Calculated properties

Within r2SCAN, TaRh6Sn (space group P4/mmm, tetragonal) is found to have a mean interband ε2 from 800 to 2500 nm of 48.
Y2Pt9Sn (space group P4/mmm, tetragonal) was studied in r2SCAN, where its mean interband ε2 from 800 to 2500 nm equals 33.
Within r2SCAN, SrAuSi2 (space group P21/m, monoclinic) is found to have a mean interband ε2 from 800 to 2500 nm of 17.
Li3Ba2MgBi4 (space group P-4m2) was studied in r2SCAN+rVV10, where its mean interband ε2 from 800 to 2500 nm equals 0.72.
AuGeTe3 (space group C2/m) was studied in r2SCAN+rVV10, where its mean interband ε2 from 800 to 2500 nm equals 14.
Within r2SCAN, SrAu12Al6 (space group R-3m) is found to have a mean interband ε2 from 800 to 2500 nm of 67.
Within r2SCAN, Yb3Ga8 (space group Immm, orthorhombic) is found to have a mean interband ε2 from 800 to 2500 nm of 37.
LaPd2Zn (space group Pnma, orthorhombic) was studied in r2SCAN, where its mean interband ε2 from 800 to 2500 nm equals 31.